First-principles data

* TiSi2(001) (Fddd) on tetragonal SnO2(100), coincidence cell 3: r2SCAN+rVV10 shortest nearest-neighbor distance across the interface 1.70 angstrom, interfacial dipole shift -2.20 eV
* CsHgF4 in C2/c, #15: r²SCAN calculated E_gap 1.03 eV
* BaZr3N4 in P6_3/mmc, #194: r²SCAN shear modulus μ 124 GPa, E 305 GPa, Poisson's ratio 0.23, density ρ 7.01 g/cm³, bulk modulus (K) 190 GPa, universal elastic anisotropy index 0.06
* Ba2CuAl in R3m, #160: r2SCAN+rVV10 ε_1 at 633 nm -8.6, imaginary relative permittivity (2nk) at 633 nm 8.1
* Zn2CdGe3As6 in C2: WC E_form -0.03 eV atom⁻¹
* SrCaMgAl in F-43m, #216: r²SCAN (remark: metallic, and in good metals electrons carry most of the heat) B/G ratio 1.50, longitudinal elastic wave velocity (v_l) 4.80 km/s, speed of sound (transverse waves) 2.85 km/s, average sound speed v_avg 3.16 km/s, Debye temperature 301 K, minimum lattice contribution to the thermal conductivity 0.60 W/mK
* Sr2CoSnO6 in P4/mmm, #123: r2SCAN+U (remark: metallic, and in good metals electrons carry most of the heat) B/G ratio 1.69, longitudinal elastic wave velocity (v_l) 6.92 km/s, speed of sound (transverse waves) 3.98 km/s, average sound speed v_avg 4.42 km/s, Debye temperature 569 K, minimum lattice contribution to the thermal conductivity 1.5 W/mK
* CuMg2WO6 in P1, #1: r²SCAN E above hull 93 meV atom⁻¹, E_coh per atom 5.48 eV atom⁻¹, density ρ 5.93 g/cm³, formation energy per atom including spin-orbit coupling -2.244 eV atom⁻¹
* zinc-blende CdTe in F-43m, Zr substituting for Cd, 1 in 16: r2SCAN+rVV10 substitutional energy 0.81 eV
* Sc2Mg5Zn in Amm2: r²SCAN average volume per atom 21.4 A^3/atom
* Na3In3CrBr8 in C2/m: r2SCAN+U+rVV10 saturation magnetic polarisation J_s 0.10 T
* Y2CuO4 in I4/mmm, #139: r2SCAN+U nearest-neighbour bond length d(Cu–O) 1.93 angstrom, nearest-neighbour bond length d(Y–O) 2.24 angstrom
* Co2OF3 in C2/m, #12: r2SCAN+U E above hull 69 meV atom⁻¹, density ρ 4.81 g/cm³
* C4H8AsOPS2 in P-1: r2SCAN+rVV10 electric field gradient (EFG) V_zz at arsenic nuclei -24.7 ×10²¹ V/m², electric field gradient asymmetry η at the arsenic nucleus 0.43, magnitude of e²qQ/h at the As site 185 MHz, highest ν_NQR(As) 95.5 MHz, electric field gradient (EFG) V_zz at phosphorus nuclei 2.67 ×10²¹ V/m², electric field gradient asymmetry η at the phosphorus nucleus 0.52
* Mg2ZnHg3Se3Te3 in Cm: mTASK directionally averaged hole effective mass (harmonic mean) 0.231 m0
* KLaPdO3 in C2/m, #12: r2SCAN+SOC (remark: The undoped crystal's own electrons and holes change the coefficient by 10 μV/K or more up to 10¹⁹ per cm³ at 600 K and up to 10²⁰ at 900 K, and the second set's often at heavier doping and lower temperature too. Those values, of which some even have their sign reversed, hang on the gap, and on giving electrons and holes the same relaxation time. r2SCAN usually makes a gap too narrow. HSE06 gives these bands a gap of 2.19 eV) undoped Seebeck coefficient α at 600 K (scattering rate ∝ DOS) -614 uV/K, undoped Seebeck coefficient α at 900 K (scattering rate ∝ DOS) -434 uV/K
* CsMgH3 in R-3m, #166, scandium substituting for magnesium, 6c site (0, 0, 0.38): HSE06 (0/+) level relative to the valence band maximum 2.79 eV, (0/+) level's depth below the conduction band minimum 0.89 eV
* TmHO in P-43m, #215: HSE06 (remark: 4f levels left out) calculated E_gap 4.15 eV
* Y2IrSi3 in P6_3/mmc, #194, 193Ir Mössbauer spectrum: r²SCAN iridium isomer shift referenced to metallic iridium 0.50 mm/s
* BaMg2Ni9 in R-3m, #166: r²SCAN magnitude of e²qQ/h at the Mg site 0.738 MHz, highest ν_NQR(Mg) 0.221 MHz
* YAu2Ge2 in I4/mmm, #139, at 6 GPa: LDA mean density of states in a window of roughly ±0.2 eV centred on E_F 0.230 states/eV per atom
* (0001) PdAu8Zn6 surface in R-3, #148, slab thickness = 10.6 Å: r²SCAN E_vac − E_F 4.86 eV
* ScFeCoB2 in I-4m2, #119: r²SCAN CIELAB lightness L* 79, a* 3, CIELAB b* 1, chroma (C*_ab) 3
* Fe3Co2 in I4/mmm, #139: r2SCAN+SOC MCA constant -0.024 MJ/m³, magnetization due to electron spin 2.49 T [observed: Co0.4Fe0.6 (alloy): saturation magnetisation 2.43 T (film, electrodeposited with boron reducer, annealed at 200 C); Fe0.6Co0.4 (alloy): magnetic anisotropy constant 0.0045 MJ/m³ (293 K, K1; composition in %)]
* AlN in Fm-3m, Tm on Al's site, in the growth that favours it most: r2SCAN with HSE06 band edges defect formation energy of the 0 charge state for E_F at the valence band edge 2.84 eV, defect formation energy of the -1 charge state for E_F at the valence band edge 8.67 eV, defect formation energy of the -2 charge state for E_F at the valence band edge 14.98 eV, defect formation energy of the -3 charge state for E_F at the valence band edge 21.47 eV
* Ni5GeO4(BO3)2 in Pmc2_1, #26: r2SCAN+DMFT at 600 K, paramagnetic largest DMFT instantaneous on-site magnetic moment (z component) 1.92 Bohr magnetons, largest PM-state long-lived site magnetic moment along one axis calculated with DMFT 1.89 Bohr magnetons, E_g (DMFT, paramagnetic) 2.5 eV
* tetragonal CuAlSe2(110)/tetragonal AlGaAs2(100) [zincblende (110)] interface: r2SCAN+rVV10 (remark: not checked against measurements) valence-band edge of CuAlSe2 above that of AlGaAs2 -0.07 eV, conduction-band edge of CuAlSe2 above that of AlGaAs2 0.08 eV
* HfTaS2Se2 in Cm, #8, arsenic substituting for selenium (next to 3 Ta), 1 in every 12 substituted: optB88-vdW (remark: doubtful: it includes the strain energy of another functional's geometry) substitutional energy 1.11 eV
* CaYIrO6 in P-31c: r²SCAN bulk modulus B 95 GPa
* YFeWO6 in Pna2_1, #33: r2SCAN+U density ρ 6.75 g/cm³, E_hull (compound itself excluded from the hull) -20 meV atom⁻¹
* Sc2Ru4Al3 in P-3m1, #164: r²SCAN Sc 3d partial density of states at the Fermi level per eV per Sc atom 0.38, Ru 4d partial density of states at the Fermi level per eV per Ru atom 0.49, Al 3p partial density of states at the Fermi level per eV per Al atom 0.27
* Cs2MgSe2 in Ibam: r2SCAN+rVV10 average volume per atom 36.6 A^3/atom